Computed values

| crystal | space group | system | theory | remark | result |
|---|---|---|---|---|---|
| La2PtAl3 | R-3m | neutral Pt vacancy, 24-atom cell | DFT-PBEsol | - | electronic density of states near the Fermi level (within about 0.4 eV) 0.597 states/eV per atom |
| La2Ni4AlP3 | P-4m2 | substitutional Ga on the Al site, 1 in 4 | r2SCAN+rVV10+SOC | - | substitution energy E_sub 0.0 eV |
| glassy Al3NO3 | - | O vacancy, mean over sites | DFT-HSE06 | this method missed its lab check in oxides; a learned potential made the glass | vertical transition level (+1 → +2) relative to the valence band maximum 0.47 eV; vertical (Franck–Condon) +1 → +2 transition level below the CBM 4.10 eV; vertical transition level (+1 → 0) relative to the valence band maximum 4.07 eV; vertical (Franck–Condon) +1 → 0 transition level below the CBM 0.50 eV; vertical transition level (0 → +1) relative to the valence band maximum 0.74 eV; vertical (Franck–Condon) 0 → +1 transition level below the CBM 3.83 eV |
| BaAuGe | P-6m2 | - | DFT-r2SCAN | - | ε_2^inter(0.5 eV) 7.8; ε_2^inter(0.75 eV) 6.3; ε_2^inter(1 eV) 6.0; ε_2^inter(1.25 eV) 27; ε_2^inter(1.5 eV) 23; ε_2^inter(2 eV) 13 |